{"formula": "CsK2Sc9Te12", "sg": "P-31m", "xc": "r²SCAN+rVV10", "unit cell volume [Å³]": 708.0, "number of formula units Z": 1}